First-principles data

Calculations on Br6SiTb4 (space group No. 55) with r²SCAN+rVV10 yield a mean net atomic charge of Tb from Bader analysis of 1.67 e, a mean net atomic charge of Si from Bader analysis of -2.20 e and a mean net atomic charge of Br from Bader analysis of -0.75 e.

With r2SCAN, we obtain for Co5IrGa6 (space group Cmmm) a mean net atomic charge of Co from Bader analysis of -0.27 e, a mean net atomic charge of Ir from Bader analysis of -1.25 e and a mean net atomic charge of Ga from Bader analysis of 0.43 e.

With r2SCAN, we obtain for Sr3ZnRu2O9 (space group P-3m1) a mean net atomic charge of Sr from Bader analysis of 1.65 e, a mean net atomic charge of Zn from Bader analysis of 1.45 e, a mean net atomic charge of Ru from Bader analysis of 2.11 e and a mean net atomic charge of O from Bader analysis of -1.18 e.

With r2SCAN, we obtain for SrIn4 (space group Cmcm) a mean net atomic charge of Sr from Bader analysis of 1.31 e and a mean net atomic charge of In from Bader analysis of -0.33 e.